- SnSi$_{3}$O$_{8}$ (Pmmm, no. 47): rigid-ion Morse (force field) volume of the conventional unit cell 110.6 Å³, number of formula units Z 1
- AgAuZrMg (F$\bar{4}$3m, no. 216): SevenNet-0 (machine-learned potential) unit cell volume 306.0 Å³, number of atoms in the cell 16, volume per atom 19.12 Å³
- SnZnCu$_{2}$Se$_{2}$Te$_{2}$ (Fmm2, no. 42): DFT (LDA) volume of the unit cell 806.9 Å³, number of atoms in the cell 32, volume per atom 25.22 Å³
- D022 Al$_{3}$V: HISS unit cell volume (8 atoms) 113.5 Å³
- PtTiZr (P4/nmm, no. 129): PET-OMat-S (machine-learned potential) volume of the conventional unit cell (Z = 2) 108.7 Å³, volume per atom 18.12 Å³
- tetragonal WBaO$_{4}$: DFT (PBEsol) unit-cell volume 394.7 Å³, number of atoms in the cell 24
- Lu$_{2}$S$_{2}$O$_{6}$ClF (Pm, no. 6): SevenNet-0 (machine-learned potential) unit cell volume 213.8 Å³, number of atoms in the cell 12
- Cd$_{3}$Mg$_{2}$S$_{5}$ (I$\bar{4}$m2, no. 119): WC unit-cell volume 483.1 Å³, number of formula units Z 2, volume per atom 24.16 Å³
- Ba2DyCu4O8 (Cmmm): DFT (r2SCAN) unit cell volume 402.3 Å³, number of atoms in the cell 30
- CuTiTeO5 (Pmma): r²SCAN+rVV10 unit cell volume 186.9 Å³, number of formula units Z 2, volume per atom 11.68 Å³
- Bi$_{2}$Sc$_{2}$Rb$_{2}$S (I4/mmm, no. 139): r²SCAN+rVV10 unit cell volume (14 atoms) 456.3 Å³
- fluorite CdF2 (Fm-3m): DFT (PBEsol) unit cell volume 157.1 Å³, number of atoms in the cell 12, volume per atom 13.09 Å³
- Dy3HfN4 (Cmmm): DFT (r2SCAN) conventional cell volume 218.2 Å³, number of atoms in the cell 16
- VInO$_{4}$ (Cmmm, no. 65): DFT (PBE) conventional cell volume (Z = 2) 139.0 Å³
- MgLi$_{2}$Cl$_{4}$ (I$\bar{4}$2m, no. 121): r²SCAN+rVV10 cell volume (Z = 2) 322.0 Å³
- Ge$_{2}$SbGaTe$_{5}$ (P3m1, no. 156): DFT (LDA) cell volume (Z = 1) 243.3 Å³